First-principles data

Compound	Space group	Functional	Mean electron mass [electron masses]
C9H10Br3NO	P-1	r2SCAN+rVV10	3.30
SrY₂Te₄	Pnma	r2SCAN+rVV10	0.48